Computed values

Formula  Space group  Case  Functional  Remark  Formation energy in the 0 charge state with the Fermi level at the valence band maximum [eV]  Formation energy in the -1 charge state with the Fermi level at the valence band maximum [eV]
Zr(HPO4)2·H2O  P21/c  vacancy on the H sublattice (V_H), 4e site at (0.31, 0.72, 0.83), most favorable growth conditions for the defect  r2SCAN+rVV10 with HSE06 band edges  further charges may be stable; The perfect crystal gains by a distortion that a defect or a carrier set off in another calculation, so it is probably unstable at 0 K, and these numbers are for the undistorted form  1.01  3.67